First-principles data

beta-CuCNS (space group R3m) was studied in DFT (PBEsol), where its volume of the conventional unit cell (hexagonal axes) equals 199.7 Å³ and its number of atoms in the cell equals 12.
AgCdAlTe3 (space group Cm) was studied in DFT (r2SCAN), where its conventional cell volume (12 atoms) equals 387.1 Å³.
trigonal ordered Be<sub>3</sub>As<sub>0.5</sub>P<sub>1.5</sub> (space group P-3m1) was studied in DFT (r2SCAN), where its volume of the conventional unit cell (10 atoms) equals 138.6 Å³.
Within DFT (PBEsol), cubic LiCaGa<sub>2</sub> (space group F-43m) is found to have a unit cell volume of 301.2 Å³ and a number of atoms in the cell of 16.